{"compound": "ilmenite-type ZnGeO3", "system": "Zn on the Ge site (Zn_{Ge})", "method": "r2SCAN with HSE06 band edges", "(2-/-) CTL above the VBM [eV]": 2.25, "(2-/-) CTL below the CBM [eV]": 2.17}
{"compound": "Sc2RuAl", "space_group": "Fm-3m", "method": "DFT-r2SCAN", "reflectivity (450 nm) [%]": 44, "reflectivity (550 nm) [%]": 48, "reflectivity (633 nm) [%]": 44, "reflectivity (650 nm) [%]": 43}
{"compound": "LaSbO4", "space_group": "P21/c", "method": "DFT-r2SCAN", "average phonon frequency of the La atoms [cm-1]": 126, "average phonon frequency of the Sb atoms [cm-1]": 240, "average phonon frequency of the O atoms [cm-1]": 427}
{"compound": "AuCrF6", "space_group": "R-3", "method": "r2SCAN+U", "minimum chromium–fluorine bond distance d_min [Å]": 1.89, "minimum gold–fluorine bond distance d_min [Å]": 2.14}
{"compound": "Mn2VO4", "space_group": "C2/m", "method": "DFT-r2SCAN", "remark": "not the ground state", "mean atomic volume [Å3/atom]": 12.0}
{"compound": "FrCuInF6", "space_group": "Imma", "method": "DFT-r2SCAN", "ΔE_f [eV/atom]": -2.56}
{"compound": "amorphous ZrTaSiOx (Zr:Ta:Si = 38:36:26)", "method": "r2SCAN+rVV10", "remark": "a learned potential made the glass", "density ρ [g cm⁻³]": 5.383, "Young modulus [GPa]": 87.505, "mean cation coordination number": 5.321, "bond length (mean) [Å]": 1.959, "per-atom formation energy [eV/atom]": -3.201}
{"compound": "WMo3Se8", "space_group": "P-6m2", "method": "r2SCAN shifted to the HSE06 gap+SOC", "ordinary-ray index of refraction at a wavelength of 589 nm": 4.77, "refractive index along the c axis at 589 nm": 3.38}
{"compound": "Y2TaRu5B2", "space_group": "P4/mbm", "method": "DFT-r2SCAN", "2p orbital population per B atom (occupied states)": 2.4, "DOS-weighted average of E − E_F over occupied B 2p states [eV]": -3.60}
{"compound": "tetragonal PtS", "method": "HSE06+SOC", "thermoelectric power of the undoped crystal parallel to the a axis at 900 K [uV/K]": -99, "thermopower S (undoped, c direction, 900 K) [uV/K]": -821}
{"compound": "ε-MoO3", "system": "Sb on the Mo site (Sb_{Mo})", "method": "DFT-HSE06", "(-/0) CTL above the VBM [eV]": 2.28, "(-/0) CTL below the CBM [eV]": 1.26}
{"compound": "alpha-Li3BN2", "method": "r2SCAN shifted to the HSE06 gap", "ordinary-ray index of refraction at a wavelength of 589 nm": 2.00, "refractive index along the c axis at 589 nm": 1.88}
{"compound": "CaLa2Zn6", "space_group": "P6/mmm", "system": "-1.5% [0001] uniaxial strain", "method": "mBEEF", "density of states within about 0.2 eV of the Fermi energy [states/eV per atom]": 0.688}
{"compound": "Li2YIn", "space_group": "Fm-3m", "method": "DFT-r2SCAN", "unscreened plasma frequency [eV]": 2.06, "rms electron group velocity at E_F [×10⁵ m/s]": 3.75, "product of electrical resistivity ρ and carrier mean free path λ [×10⁻¹⁶ Ω m²]": 47.3}
{"compound": "Ta2V3Co", "space_group": "R-3m", "system": "neutral vacancy on the vanadium sublattice (v_{V}), simulation box of 24 atoms", "method": "MS-B86bl", "density of states within about 0.4 eV of the Fermi energy [states/eV per atom]": 1.083}
{"compound": "Li2MgZnCl6", "space_group": "R3", "method": "DFT-r2SCAN", "mean atomic volume [Å3/atom]": 19.5}
{"compound": "MgLaCuP2", "space_group": "P3m1", "system": "(11-20) biaxial strain, ε = -1.6%", "method": "DFT-PBEsol", "E_strain [meV per atom]": 5.369, "average in-plane normal stress (+ tensile, − compressive) [GPa]": -2.746}
{"compound": "CdSnGeAsP", "space_group": "P1", "system": "holes", "method": "r2SCAN+SOC", "remark": "The undoped crystal's own electrons and holes change the coefficient by 10 μV/K or more up to 10²⁰ per cm³ at 300 K, up to 10²⁰ at 600 K and up to 10²⁰ at 900 K, and the second set's often at heavier doping and lower temperature too. Those values, of which some even have their sign reversed, hang on the overlap, and on giving electrons and holes the same relaxation time. r2SCAN can close a real gap. HSE06 gives these bands a gap of 0.04 eV", "S (300 K, doping 1e+18 cm⁻³) [uV/K]": -23, "S (300 K, doping 1e+19 cm⁻³) [uV/K]": -17, "S (300 K, doping 1e+20 cm⁻³) [uV/K]": 36, "S (300 K, doping 1e+21 cm⁻³) [uV/K]": 33}
{"compound": "Ge0.875Sn0.125/Si0.625Ge0.28125Sn0.09375 on Ge0.9Sn0.1(001)", "method": "HSE06+SOC", "valence band offset ΔE_v (positive if lower in Si0.625Ge0.28125Sn0.09375) [eV]": 0.390, "calculated energy gap of Ge0.875Sn0.125 [eV]": 0.280}
{"compound": "SmRuGe", "space_group": "P4/nmm", "method": "DFT-r2SCAN", "absorption cross section per unit volume of a small sphere in water from 400 to 700 nm [μm²/μm³]": 16, "absorption cross section per unit volume of a small sphere in water from 700 to 1350 nm [μm²/μm³]": 6.6}
{"compound": "SrZnBiH", "space_group": "P3m1", "method": "r2SCAN shifted to the HSE06 gap", "ordinary-ray index of refraction at a wavelength of 589 nm": 4.05, "refractive index along the c axis at 589 nm": 3.35}
{"compound": "Sr4SnN4", "space_group": "P-1", "method": "DFT-r2SCAN", "stiffness coefficient c24 [GPa]": 7.3, "stiffness coefficient c25 [GPa]": 12.5, "stiffness coefficient c26 [GPa]": -0.9, "stiffness coefficient c34 [GPa]": -8.1, "stiffness coefficient c35 [GPa]": -1.6, "stiffness coefficient c36 [GPa]": -0.2}
{"compound": "Ca3AgAu2", "space_group": "P4/mmm", "method": "DFT-r2SCAN", "mean atomic volume [Å3/atom]": 23.9}
{"compound": "Sr2IrCoSi2", "space_group": "P-4m2", "method": "SevenNet-0 (machine-learned potential)", "remark": "doubtful: it relaxed to a cell whose proportions differ from the given one's by over 8%; without LO-TO splitting", "highest-frequency Γ mode without LO–TO splitting [cm-1]": 370}